Calculated properties

[DFT-PBEsol] D0a NbPt3: cell volume V (8 atoms) = 123.0 Å³
[DFT-r2SCAN] ScYN2 (space group P4/mmm): cell volume V = 52.52 Å³, number of formula units Z = 1
[DFT-r2SCAN] RbIF6 (space group R-3): cell volume V (hexagonal axes) = 404.9 Å³, number of atoms in the cell = 24
[DFT-PBE] Tc2BeB (space group Amm2): cell volume V (Z = 2) = 82.40 Å³
[PET-MAD-S 1.6 (machine-learned potential)] C11b Cr2Al: cell volume V (Z = 2) = 74.16 Å³
[DFT-r2SCAN] Zr2NiN (space group Cmcm): cell volume V (16 atoms) = 231.7 Å³
[DFT-PBE] PrFe4As2 (space group P42/mnm): cell volume V = 217.8 Å³, number of formula units Z = 2
[DFT-HSE06] Na2RhO2F (space group P-3m1): cell volume V (Z = 1) = 66.52 Å³, volume per atom = 11.09 Å³
[DFT-PBE] K2Ce(PO4)2 (space group I41/amd): cell volume V (52 atoms) = 859.0 Å³, volume per atom = 16.52 Å³
[DFT-PBEsol] MnVP2 (space group P-3m1): cell volume V = 49.65 Å³, number of formula units Z = 1, volume per atom = 12.41 Å³
[DFT-r2SCAN] Ta6BP2 (space group P-62m): cell volume V = 133.9 Å³, number of formula units Z = 1
[DFT-r2SCAN] BaCuN (space group P42/mmc): cell volume V (6 atoms) = 117.4 Å³, volume per atom = 19.56 Å³
[vdW-DF3-opt2] 1T-Nb2CS2 (space group P-3m1): cell volume V = 79.25 Å³, number of formula units Z = 1
[DFT-PBEsol] NiW3B4 (space group Cm): cell volume V = 158.3 Å³, number of atoms in the cell = 16
[DFT-PBE] ZrWSi (space group I4/mmm): cell volume V (Z = 4) = 209.0 Å³, volume per atom = 17.42 Å³
[r²SCAN+rVV10] NaScI2Cl6 (space group C2/m): cell volume V = 591.8 Å³, number of formula units Z = 2
[r²SCAN+rVV10] (CH3NH3)2AgInBr6 (space group P-3): cell volume V (24 atoms) = 352.6 Å³
[DFT (LDA)] RuNiAl2 (space group P4/mmm): cell volume V (Z = 1) = 48.89 Å³
[PBEsol+D3] Cd3Mg3S4Se2 (space group C2/m): cell volume V (Z = 2) = 463.3 Å³, volume per atom = 19.30 Å³
[DFT-PBEsol] CaRh2GaSi (space group I4mm): cell volume V = 170.6 Å³, number of atoms in the cell = 10
[r²SCAN+rVV10] AgAlSe2 (space group Pna21): cell volume V = 389.6 Å³, number of atoms in the cell = 16
[DFT-PBEsol] L21 NbNi2Al: cell volume V = 208.0 Å³, number of formula units Z = 4
[revTPSS] L10 VIr (space group P4/mmm): cell volume V = 27.01 Å³, number of formula units Z = 1
[DFT-r2SCAN] AgSnBi (space group P-43m): cell volume V (Z = 4) = 328.5 Å³, volume per atom = 27.38 Å³